DFT results

r2SCAN meta-GGA predicts that ZrNi2P2(103) (space group I4/mmm, No. 139) (Ni-terminated, with P beneath) has an outer atoms move out from slab middle (Ni) of -0.31 Å.
r2SCAN meta-GGA gives VW3(100) (space group Fm-3m, No. 225) (terminated by half a plane of VW, with 2 W beneath) an outer atoms move out from slab middle (V) of -0.26 Å and an outer atoms move out from slab middle (W) of -0.28 Å.
r2SCAN meta-GGA predicts that the (100) surface of Gd2CuO4 (space group Cmce) (ending in half a plane of CuO2 over Gd) has an outer atoms move out from slab middle (Cu) of -0.05 Å and an outer atoms move out from slab middle (O) of -0.35 Å.
r2SCAN meta-GGA predicts that BeZnGe2As4(102) (space group I-42m, No. 121) (As-terminated, with BeZnGe2As2 beneath) has an outer atoms move out from slab middle (As) of 0.11 Å.
r2SCAN+rVV10 gives C7H6NNaO3S2(012) (space group P212121, No. 19) (terminated by O (out of NaHOS), with H, H, H, NaHS (out of NaHOS) and HO beneath) an outer atoms move out from slab middle (O) of -0.16 Å.
r2SCAN meta-GGA gives antiperovskite Mg3SbN(110) (terminated by half a plane of Mg, with MgSbN beneath) an outer atoms move out from slab middle (Mg) of -0.43 Å.
r2SCAN meta-GGA predicts that SmMn2Si2(001) (space group I4/mmm, No. 139) (terminated by half a plane of Sm, with Si beneath) has an outer atoms move out from slab middle (Sm) of -0.24 Å.
r2SCAN meta-GGA gives NiPt(100) (space group C2/m, No. 12) (Pt-terminated, with Ni beneath) an outer atoms move out from slab middle (Pt) of -0.01 Å.
r2SCAN meta-GGA predicts that Ir2Si(001) (space group Pnma, No. 62) (Ir-terminated, with Si beneath) has an outer atoms move out from slab middle (Ir) of -0.18 Å.
r2SCAN+rVV10 predicts that InBi(001) (space group P4/nmm, No. 129) (Bi-terminated, with 2 In beneath) has an outer atoms move out from slab middle (Bi) of -0.06 Å.
r2SCAN meta-GGA gives Sc7C5(001) (space group C2/m, No. 12) (terminated by half a plane of C, with Sc beneath) an outer atoms move out from slab middle (C) of -1.65 Å.
r2SCAN meta-GGA predicts that Ru2Zn3Sn2(100) (space group Pnma, No. 62) (terminated by ZnSn (out of RuZnSn2), with RuSn (out of RuZnSn2), Zn, RuZn, RuZn, Zn, RuZnSn2, RuZnSn2 and Zn beneath) has an outer atoms move out from slab middle (Zn) of -0.42 Å and an outer atoms move out from slab middle (Sn) of -0.05 Å.
r2SCAN meta-GGA gives the (110) surface of Ba2CaMoO6 (space group Fm-3m) (ending in 2 O over Ba2CaMoO2) an outer atoms move out from slab middle (O) of -0.14 Å.
r2SCAN+rVV10 gives Ba3PN(0001) (space group P63/mmc, No. 194) (terminated by half a plane of N, with Ba3P beneath) an outer atoms move out from slab middle (N) of 0.01 Å.
r2SCAN+U+rVV10 gives CrF5(100) (space group Pbcm, No. 57) (F-terminated, with F and Cr beneath) an outer atoms move out from slab middle (F) of 0.00 Å.
r2SCAN+rVV10 predicts that HgIn2Te2(100) (space group P21/m, No. 11) (Te-terminated, with In, Te and HgIn beneath) has an outer atoms move out from slab middle (Te) of 0.11 Å.
r2SCAN+rVV10 predicts that 3R-Ta2CS2(0001) (S-terminated, with Ta beneath) has an outer atoms move out from slab middle (S) of 0.02 Å.
r2SCAN+rVV10 gives Sb2F7(010) (space group P21/m, No. 11) (F-terminated, with Sb beneath) an outer atoms move out from slab middle (F) of 0.03 Å.
r2SCAN+rVV10 predicts that Ba3OS2(10-11) (space group P-3m1, No. 164) (terminated by half a plane of O, with Ba beneath) has an outer atoms move out from slab middle (O) of -0.96 Å.
r2SCAN meta-GGA predicts that the (110) surface of GdCu4In (space group F-43m) (ending in half a plane of Cu over GdCu2In) has an outer atoms move out from slab middle (Cu) of -0.33 Å.
r2SCAN meta-GGA gives TaW3(010) (space group Cmcm, No. 63) (TaW3-terminated, with TaW3 beneath) an outer atoms move out from slab middle (Ta) of 0.00 Å and an outer atoms move out from slab middle (W) of -0.08 Å.
r2SCAN meta-GGA gives ZnB2O4(110) (space group C2/c, No. 15) (O-terminated, with B beneath) an outer atoms move out from slab middle (O) of -0.05 Å.
r2SCAN meta-GGA predicts that the (201) surface of Sc2Pt3Si2 (space group Pbam) (ending in Si over Sc) has an outer atoms move out from slab middle (Si) of -0.01 Å.
r2SCAN meta-GGA gives Y2WO6(011) (space group P212121, No. 19) (terminated by half a plane of O, with O beneath) an outer atoms move out from slab middle (O) of 0.07 Å.
r2SCAN meta-GGA gives Zr2S(010) (space group Pnnm, No. 58) (terminated by S (out of ZrS), with half a plane of Zr, Zr (out of ZrS), S, Zr, Zr2S, Zr, Zr, Zr2S, Zr, S, ZrS, 2 Zr, ZrS and S beneath) an outer atoms move out from slab middle (S) of -0.19 Å.
r2SCAN meta-GGA gives the (103) surface of V2Ru (space group I4/mmm) (ending in V2Ru over V2Ru) an outer atoms move out from slab middle (V) of -0.01 Å and an outer atoms move out from slab middle (Ru) of -0.16 Å.
r2SCAN meta-GGA predicts that Sr3Lu2O6(101) (space group I4/mmm, No. 139) (O-terminated, with Lu beneath) has an outer atoms move out from slab middle (O) of -0.05 Å.
r2SCAN meta-GGA gives ScRu3C(110) (space group Pm-3m, No. 221) (terminated by half a plane of Ru, with ScRuC beneath) an outer atoms move out from slab middle (Ru) of -0.20 Å.
r2SCAN meta-GGA gives C15 TaCo2(100) (terminated by half a plane of Ta, with 2 Co beneath) an outer atoms move out from slab middle (Ta) of -0.44 Å.
r2SCAN+rVV10 gives CsLuCdTe3(010) (space group Cmcm, No. 63) (terminated by half a plane of Cs, with 2 Te beneath) an outer atoms move out from slab middle (Cs) of -0.34 Å.
r2SCAN+rVV10 gives the (01-11) surface of alpha-Mg3Bi2 (space group P-3m1) (ending in Bi over Mg) an outer atoms move out from slab middle (Bi) of 0.22 Å.
r2SCAN meta-GGA predicts that the (130) surface of YBO2Se (space group Cmc21) (ending in Se over O) has an outer atoms move out from slab middle (Se) of -0.10 Å.